Computed values

Task: estimate the revPBE result for SrGa2S4 (Fddd).
Answer: volume of the conventional unit cell (224 atoms) 5649 Å³

Q: What does r2SCAN+rVV10 give for trigonal Sn$_2$Se$_3$ (tin sesquiselenide) (P$\bar{3}$m1, #164)?
A: The conventional cell volume (5 atoms) is 130.8 Å³.

Q: What does PET-OMat-S+D3(BJ) (machine-learned potential) give for orthorhombic Cs$_2$La$_2$ZnCdSe$_6$ (Amm2, #38)?
A: The unit cell volume is 782.9 Å³, the number of atoms in the cell is 24 and the volume per atom is 32.62 Å³.

Task: estimate the r2SCAN result for rhombohedral ZrSnO$_3$ (R$\bar{3}$c, #167).
Answer: unit cell volume (hexagonal axes) 416.1 Å³, number of atoms in the cell 30 and volume per atom 13.87 Å³

Q: What does SevenNet-l3i5 (machine-learned potential) give for orthorhombic YAsO (Imm2, #44)?
A: The unit-cell volume (Z = 4) is 226.0 Å³ and the volume per atom is 18.83 Å³.

Task: estimate the r2SCAN result for monoclinic K$_2$NaInI$_4$ (P2/m, #10).
Answer: unit-cell volume 333.7 Å³ and number of formula units Z 1

Task: estimate the r2SCAN result for monoclinic BaZrPbO$_5$ (C2/c, #15).
Answer: cell volume V (32 atoms) 535.5 Å³

Task: estimate the PET-OMat-S (machine-learned potential) result for orthorhombic HfTiSi (Ima2, #46).
Answer: conventional cell volume 207.4 Å³ and number of atoms in the cell 12

Task: estimate the r2SCAN result for orthorhombic HfRuP (Pnma, #62).
Answer: volume of the unit cell 179.0 Å³ and number of atoms in the cell 12

Task: estimate the r2SCAN result for monoclinic YCrAl$_{11}$ (C2/m, #12).
Answer: unit-cell volume 435.0 Å³ and number of atoms in the cell 26

Task: estimate the MACE-MPA-0 (machine-learned potential) result for tetragonal CrPd$_4$ (I4/m, #87) (remark: not the ground state).
Answer: volume of the unit cell 152.0 Å³ and number of formula units Z 2

Task: estimate the r2SCAN result for tetragonal HfAgIn$_2$ (P4/mmm, #123).
Answer: volume of the unit cell 81.76 Å³ and number of atoms in the cell 4

Task: estimate the r2SCAN result for tetragonal TaNb$_2$O$_6$ (P4$_2$/mnm, #136).
Answer: volume of the conventional unit cell (Z = 2) 213.8 Å³ and volume per atom 11.88 Å³

Q: What does SevenNet-0 (machine-learned potential) give for tetragonal WGe$_2$ (tungsten digermanide) (I4/mmm, #139)?
A: The unit cell volume (6 atoms) is 93.07 Å³.

Task: estimate the PBEsol result for BaGa2ZrO6 (P4/mmm).
Answer: unit cell volume (10 atoms) 112.5 Å³

Task: estimate the PBEsol result for tetragonal ordered In$_{0.5}$Al$_{0.5}$Te (I4/mcm, #140).
Answer: conventional cell volume 463.0 Å³ and number of atoms in the cell 16